First-principles data

When La4ZrN5 (I4/m) is calculated with r2SCAN-L, the unit cell volume is 338.3 Å³, the number of formula units Z is 2 and the volume per atom is 16.91 Å³.

We ran DFT (r2SCAN) on CuAu2Zn (P4mm) and found that its cell volume is 60.45 Å³, its number of formula units Z is 1 and its volume per atom is 15.11 Å³.

When Fe7Co (I4/mmm) is calculated with DFT-LDA, the unit cell volume is 167.4 Å³ and the number of formula units Z is 2.

We ran HSE06+D3 on nickel orthosilicate spinel (remark: D3 may have made this false) and found that its unit cell volume is 513.5 Å³ and its number of formula units Z is 8.

We ran r2SCAN+SOC on Nb2Mo2CN2 (Imm2) and found that its volume of the conventional unit cell is 161.5 Å³ and its number of formula units Z is 2.

When SrMgAgAl2 (Imm2) is calculated with PET-OMat-S (machine-learned potential), the cell volume is 237.3 Å³, the number of atoms in the cell is 10 and the volume per atom is 23.73 Å³.

When CdZnSe2 (R3m) is calculated with DFT (r2SCAN), the volume of the unit cell (hexagonal axes) is 308.3 Å³ and the number of formula units Z is 3.

We ran SevenNet-l3i5 (machine-learned potential) on CaZnAl (Imm2) and found that its unit cell volume is 264.2 Å³, its number of formula units Z is 4 and its volume per atom is 22.01 Å³.

We ran DFT (r2SCAN) on Ga6PAs5 (P3m1) and found that its unit cell volume (12 atoms) is 269.8 Å³ and its volume per atom is 22.48 Å³.

We ran DFT (PBEsol) on YZr3B8 (P6/mmm) and found that its cell volume V is 125.7 Å³ and its number of atoms in the cell is 12.

We ran DFT (PBEsol) on YSc4AlN6 (C2/m) and found that its volume of the unit cell is 272.0 Å³, its number of formula units Z is 2 and its volume per atom is 11.33 Å³.

When cobalt disilicide (P6/mmm) is calculated with DFT (PBEsol), the unit-cell volume is 36.67 Å³ and the number of formula units Z is 1.

We ran EAM (force field) on Ti2Ag5 (R-3m) and found that its cell volume V (hexagonal axes) is 365.6 Å³, its number of atoms in the cell is 21 and its volume per atom is 17.41 Å³.

When Rb3Sc(OH)6 (R-3c) is calculated with DFT (r2SCAN), the unit cell volume (hexagonal axes) is 1279 Å³, the number of atoms in the cell is 96 and the volume per atom is 13.32 Å³.

We ran DFT (r2SCAN) on lithium chlorate (P1) and found that its conventional cell volume (20 atoms) is 255.0 Å³.

When Ga3AlAs4 (P3m1) is calculated with DFT (r2SCAN), the unit-cell volume is 182.3 Å³ and the number of formula units Z is 1.

When sodium orthoborate (R-3c) is calculated with DFT (r2SCAN), the conventional cell volume (hexagonal axes) is 507.8 Å³ and the number of formula units Z is 6.

We ran DFT (r2SCAN) on Ca4Ga6O13 (I-43m) and found that its conventional cell volume is 726.3 Å³ and its number of atoms in the cell is 46.

When Cs3K3PbI8 (R-3m) is calculated with r2SCAN+rVV10, the unit cell volume (hexagonal axes, Z = 3) is 2307 Å³.

We ran PET-OMat-S (machine-learned potential) on CeCu2P2 (I4/mmm) and found that its volume of the conventional unit cell is 160.5 Å³ and its number of formula units Z is 2.

When LaCu2 (P6/mmm) is calculated with AM05, the conventional cell volume is 59.70 Å³ and the number of formula units Z is 1.

We ran DFT (r2SCAN) on NbRhPt (Cmcm) and found that its cell volume is 186.1 Å³ and its number of formula units Z is 4.

When Sc6Sb5Se (C2/m) is calculated with DFT (PBEsol), the conventional cell volume is 567.4 Å³ and the number of formula units Z is 2.

We ran DFT (r2SCAN) on Cs2AgAs2O7 (Cm) and found that its volume of the unit cell is 474.0 Å³ and its number of formula units Z is 2.